Simulation summary

Q: What does DFT (r2SCAN) give for Pb4CdTe5 (No. 12)?
A: The conventional cell volume (20 atoms) is 669.6 Å³.

Q: What does DFT (LDA) give for SrMgSn2Se4 (No. 65)?
A: The conventional cell volume is 398.2 Å³ and the number of atoms in the cell is 16.

Task: estimate the DFT (r2SCAN) result for EuSi(PO4)2 (No. 12).
Answer: conventional cell volume 280.3 Å³ and number of formula units Z 2

Task: estimate the r²SCAN+rVV10 result for Ti3Ru3AsP2 (No. 189).
Answer: conventional cell volume 126.4 Å³, number of atoms in the cell 9 and volume per atom 14.04 Å³

Task: estimate the MACE-MPA-0 (machine-learned potential) result for CdHg2ZnTe2S2 (No. 38).
Answer: conventional cell volume 478.2 Å³ and number of atoms in the cell 16

Task: estimate the DFT-PBEsol result for HfTaNbC3 (No. 44).
Answer: conventional cell volume (12 atoms) 136.1 Å³ and volume per atom 11.34 Å³

Q: What does hybrid DFT (HSE06) give for Pb2NbO4 (No. 139)?
A: The conventional cell volume (14 atoms) is 210.7 Å³ and the volume per atom is 15.05 Å³.

Task: estimate the r²SCAN+rVV10 result for Y3ZrSb4 (No. 65).
Answer: conventional cell volume 449.3 Å³ and number of formula units Z 2

Q: What does DFT (r2SCAN) give for AgHg2InSe4 (No. 8)?
A: The conventional cell volume (16 atoms) is 462.2 Å³.

Q: What does DFT-PBE give for Li3TlI4 (No. 121)?
A: The conventional cell volume (16 atoms) is 626.9 Å³.

Task: estimate the r²SCAN+rVV10 result for KSnSiP2 (No. 12).
Answer: conventional cell volume (20 atoms) 546.4 Å³

Task: estimate the hybrid DFT (HSE06) result for Cd2Al2SiGeO8F2 (No. 5).
Answer: conventional cell volume 351.3 Å³ and number of formula units Z 2

Q: What does DFT-PBEsol give for LaScTa2O8 (No. 21)?
A: The conventional cell volume is 354.4 Å³ and the number of atoms in the cell is 24.

Task: estimate the DFT-PBEsol result for Ga2O3 (No. 115).
Answer: conventional cell volume 56.48 Å³ and number of formula units Z 1

Q: What does MACE-MPA-0 (machine-learned potential) give for ZrRuAl (No. 63)?
A: The conventional cell volume (12 atoms) is 207.7 Å³.

Q: What does PET-OMAD-S (machine-learned potential) give for CsAgH4N2 (No. 6)?
A: The conventional cell volume is 104.6 Å³ and the number of formula units Z is 1.

Q: What does r²SCAN+D3 give for CsPbI2Br (Pnma)?
A: The conventional cell volume is 898.2 Å³, the number of formula units Z is 4 and the volume per atom is 44.91 Å³.

Task: estimate the DFT (r2SCAN) result for Pd8AgBi2 (No. 12).
Answer: conventional cell volume (Z = 2) 375.5 Å³ and volume per atom 17.07 Å³

Task: estimate the DFT-PBEsol result for antifluorite K2S.
Answer: conventional cell volume (Z = 4) 390.6 Å³

Q: What does PET-OMAD-S (machine-learned potential) give for rutile OsO2?
A: The conventional cell volume (6 atoms) is 63.08 Å³ and the volume per atom is 10.51 Å³.

Task: estimate the HSE06+D3(BJ) result for MoPtS2Se2 (No. 187).
Answer: conventional cell volume 110.6 Å³, number of formula units Z 1 and volume per atom 18.43 Å³

Task: estimate the SevenNet-l3i5 (machine-learned potential) result for ZrNi2Ge2 (No. 139).
Answer: conventional cell volume (10 atoms) 151.2 Å³ and volume per atom 15.12 Å³

Task: estimate the DFT (r2SCAN) result for Nb6InC4 (Cmcm).
Answer: conventional cell volume (44 atoms) 597.5 Å³

Task: estimate the optB88-vdW result for AgCuIn (No. 107).
Answer: conventional cell volume 105.3 Å³ and number of atoms in the cell 6